Calculations on CsBa2H2I3 (space group P4mm) with r2SCAN yield a unit cell volume of 287.0 Å³, a number of atoms in the cell of 8 and a volume per atom of 35.87 Å³.
Calculations on orthorhombic Pd8CuGe2 (palladium copper germanide) (space group Immm) with r2SCAN yield a unit cell volume (Z = 2) of 325.8 Å³.
With PBE, we obtain for C15 V2Hf (space group Fd-3m) a unit cell volume of 392.0 Å³ and a number of atoms in the cell of 24.
Calculations on YInSe3 (space group R3m) with HSE06 yield a unit cell volume (hexagonal axes, 15 atoms) of 448.5 Å³ and a volume per atom of 29.90 Å³.